Calculated properties

Mg4Se3Te in Cm was studied in r2SCAN, where its unit cell volume equals 448.7 Å³, its number of atoms in the cell equals 16 and its volume per atom equals 28.05 Å³.
triclinic In₂AlPSb₂ in P1 was studied in PET-OMat-S (machine-learned potential), where its unit cell volume (Z = 1) equals 183.8 Å³ and its volume per atom equals 30.63 Å³.
Within SevenNet-l3i5 (machine-learned potential), NaCl-type cadmium telluride is found to have a unit cell volume of 230.8 Å³, a number of atoms in the cell of 8 and a volume per atom of 28.85 Å³.
Within HSE06, rhombohedral AuAlS₂ in R3̄m is found to have a unit cell volume (hexagonal axes, Z = 3) of 232.8 Å³.
Within HSE06, orthorhombic CsKNb₂O₆ in Amm2 is found to have a unit cell volume of 290.0 Å³ and a number of atoms in the cell of 20.
orthorhombic LaRh in Cmcm was studied in revTPSS, where its unit cell volume equals 183.9 Å³, its number of formula units Z equals 4 and its volume per atom equals 22.99 Å³.
V2Se5 in I4/mmm was studied in PBE, where its unit cell volume (Z = 2) equals 485.8 Å³.
Within r2SCAN, rhombohedral Ga₂PSb in R3m is found to have a unit cell volume (hexagonal axes) of 293.0 Å³ and a number of formula units Z of 3.